DFT results

monoclinic Cu2PdSr8 (C2/m, monoclinic)
functional: r2SCAN+rVV10
C11: 29.3 GPa
C12: 9.9 GPa
C13: 7.9 GPa
C22: 26.4 GPa
C23: 9.6 GPa
C33: 28.9 GPa

FrKSe5 (Cm)
functional: r2SCAN+rVV10
average net Bader charge per Fr atom: 0.80 e
average net Bader charge per K atom: 0.82 e
average net Bader charge per Se atom: -0.32 e

tetragonal Co2K6O5 (P4_2/mnm, tetragonal)
functional: r2SCAN+U
formation energy from the elements: -1.36 eV atom⁻¹

trigonal Bi4Mg5Ca (P-3m1, trigonal)
functional: r2SCAN+SOC
remark: The undoped crystal's own electrons and holes change the coefficient by 10 μV/K or more up to 10¹⁹ per cm³ at 300 K, up to 10²⁰ at 600 K and up to 10²⁰ at 900 K, and the second set's often at heavier doping and lower temperature too. Those values, of which some even have their sign reversed, hang on the gap, and on giving electrons and holes the same relaxation time. r2SCAN usually makes a gap too narrow. HSE06 gives these bands no gap
intrinsic thermopower at room temperature with a scattering rate proportional to the density of states: 46 μV K⁻¹

tetragonal SnHf5Ge2 (I4/mcm, tetragonal)
functional: r²SCAN
reflectivity at 450 nm: 43 %
reflectivity at 550 nm: 45 %
reflectivity at 633 nm: 47 %
reflectivity at 650 nm: 47 %

stannite-type InZn2CuSe4
functional: r²SCAN
C11: 84.7 GPa
C12: 52.4 GPa
C13: 52.7 GPa
C33: 85.3 GPa
C44: 37.5 GPa
C66: 36.6 GPa

h-BN (P63/mmc), interstitial Si
functional: HSE06
ZPL energy for electron capture by the +1 charge state: 2.86 eV
relaxation energy for electron capture in charge state +1: 1.54 eV
vertical emission energy for radiative electron capture by the +1 state: 1.32 eV
spectral width of the emission at room temperature (e⁻ capture, initial q = +1): 0.78 eV

tetragonal AgCNH2S2 (I-42d, tetragonal), conduction-band electrons
functional: HSE06+SOC
thermoelectric power (TEP) at 600 K with doping of 1e+18 per cubic centimetre: -600 μV K⁻¹
thermoelectric power (TEP) at 600 K with doping of 1e+19 per cubic centimetre: -403 μV K⁻¹
thermoelectric power (TEP) at 600 K with doping of 1e+20 per cubic centimetre: -212 μV K⁻¹
thermoelectric power (TEP) at 600 K with doping of 1e+21 per cubic centimetre: -57 μV K⁻¹

rhombohedral TaMn3Na3Se8 (R-3m, rhombohedral)
functional: r²SCAN
local magnetic moment on Mn: 4.11 μ_B
local magnetic moment on Ta: 0.24 μ_B

orthorhombic Ca4Sr3Ba (Pmn2_1, orthorhombic)
functional: r²SCAN
bulk modulus B0: 13 GPa

orthorhombic SrY2O4 (strontium yttrium oxide) (Pnma, orthorhombic), Y vacancy (V_Y), 4c position, (x, y, z) = (0.08, 0.25, 0.39), growth chemical potentials minimizing the defect's E_form
functional: r2SCAN with HSE06 band edges
remark: further charges may be stable
formation energy (EF = Eg/2): 0.74 eV

tetragonal Nb5TaSb2 (P-4m2, tetragonal), (001)-oriented surface, terminated by Nb2Sb over Ta
functional: r²SCAN
vacuum work function: 3.94 eV

tetragonal TaZrHf2N (P4/mmm, tetragonal)
functional: r²SCAN
number of 5d electrons per hafnium atom in filled states: 2.8
normalized first moment of the occupied Hf 5d projected density of states about EF: -2.12 eV
number of 4d electrons per zirconium atom in filled states: 2.9
normalized first moment of the occupied Zr 4d projected density of states about EF: -1.98 eV
number of 5d electrons per tantalum atom in filled states: 3.9
normalized first moment of the occupied Ta 5d projected density of states about EF: -1.26 eV

hexagonal AlTa3B8 (P6/mmm, hexagonal)
functional: Meep, on r2SCAN
extinction ratio of the wire-grid polariser at a wavelength of 365 nm: 29.2 dB
WGP transmission T (λ = 365 nm): 66 %

orthorhombic OsCrW (Imma, orthorhombic)
functional: AM05
remark: doubtful: it includes the strain energy of another functional's geometry
formation energy from the elements: 0.11 eV atom⁻¹

orthorhombic Ni5BaAs2 (Immm, orthorhombic)
functional: r²SCAN
ρλ along the worst axis: 24.7 ×10⁻¹⁶ Ω m²
transport spin polarization Pt: 25 %

monoclinic Al2Ca4Si2O11 (C2, monoclinic), Ti dopant on an Al site (Ti_Al)
functional: r2SCAN with HSE06 band edges
zero-phonon energy for hole capture at a centre of charge 0: 4.25 eV
reorganisation energy λ for hole capture by a centre of charge 0: 1.26 eV
mean phonon energy ħω for hole capture at q = 0: 86 meV
Huang–Rhys factor S (lower bound, hole capture, q = 0): 14.7
classical hole capture barrier (q = 0): 1.77 eV
PL peak position for radiative hole capture by the 0 charge state: 2.99 eV

tetragonal Fe2As (diiron arsenide) (P4/nmm, tetragonal)
functional: PBEsol
Fe spin moment: 2.00 μ_B
experiment: ordered moment = 1.28 μB (Cu2Sb type, for Fe, site M(I))

BaSr2Hf3O9 (P4/mmm)
functional: PBEsol
frequency of the lowest Γ-point optical mode (negative values denote imaginary frequencies): -42.04 cm⁻¹
average ε∞: 4.572
long-wavelength refractive index n∞ averaged over polarisation directions: 2.138
Δn (ne − no): -0.001

monoclinic MgSr2Ba6 (C2/m, monoclinic)
functional: r²SCAN
interstitial electron count per f.u.: 0.21

rhombohedral CuCrSe2 (copper chromium diselenide) (R3m, rhombohedral)
functional: HSE06
theoretical band gap: 0.94 eV

orthorhombic Nb16Ba3O23 (Cmmm, orthorhombic), (010)-oriented surface
functional: the study of adsorption in HSE06+D4 (starting from r2SCAN's structures)
OH adsorption energy (HSE06+D4): -0.52 eV

Hf4RuRh3 (P4/mmm), 99Ru Mössbauer spectrum
functional: r²SCAN
Ru Mössbauer isomer shift with respect to ruthenium metal: -0.11 mm/s
electric quadrupole interaction parameter eQV_zz for ruthenium: 0.02 mm/s
Vzz(Ru): 0.27 ×10²¹ V/m²
EFG asymmetry parameter η at the Ru site: 0.00

monoclinic Cd2Te3O8 (C2/c, monoclinic), temperature: 900, bands: hse06, carriers: electrons, doping: 19
functional: strained cells' stresses (r2SCAN)
AMSET input longitudinal modulus: 61 GPa

Na5GeAs3 (P21/c)
functional: r²SCAN
density-of-states mass of conduction electrons: 2.1 m₀
effective density of states in the conduction band at room temperature: 7.5e+19 per cm³
CB1–CB2 separation: 0.00 eV
mh: 1.2 m₀
density of states effective mass of holes: 1.7 m₀
Nv at room temperature: 5.7e+19 per cm³

hexagonal BiPd3 (P6_3/mmc, hexagonal)
functional: r²SCAN
ρλ along the worst axis: 17.1 ×10⁻¹⁶ Ω m²

Pm-3m ErMg(100) on P-3m1 La2O3(01-11)
functional: r2SCAN+rVV10 with HSE06 band edges
remark: this method failed a lab check: a barrier's change between two metals on one substrate; 4f levels left out
Ec − EF at the interface: 0.81 eV
EF − Ev at the interface: 4.46 eV

hexagonal SnInAu2 (P-6m2, hexagonal), 1:1 superlattice
functional: r²SCAN
crystal density: 11.60 g/cc
mean distance to the closest neighbouring atom: 2.830 Å
lattice parameter a: 4.285 Å
unit-cell edge length c: 5.649 Å
average distance d_avg from Sn to the 6 nearest atoms: 2.852 Å
average distance d_avg from In to the 6 nearest atoms: 2.846 Å

monoclinic Er2OS2 (P2_1/c, monoclinic)
functional: r²SCAN
ΔE(VB1–VB2): 0.10 eV

melt-quenched amorphous In2O3–Ga2O3–ZnO (31.2 mol% In2O3, 25 mol% Ga2O3, 43.8 mol% ZnO)
functional: r2SCAN+rVV10
remark: a learned potential made the glass; this method failed its lab check; its conductivities tend to be low
κAF at 100 K: 0.457 W/m-K
κAF at 150 K: 0.597 W/m-K
κAF at 200 K: 0.692 W/m-K
κAF at 250 K: 0.757 W/m-K
κAF at 400 K: 0.855 W/m-K
κAF at 500 K: 0.884 W/m-K

tetragonal IrCo3La2As4 (P-4m2, tetragonal), 193Ir nuclear gamma resonance (NGR) spectrum
functional: r²SCAN
Ir Mössbauer isomer shift with respect to iridium metal: -0.71 mm/s

Zr2FeGe2 (C2/m)
functional: r²SCAN
V/N: 17.3 Å3/atom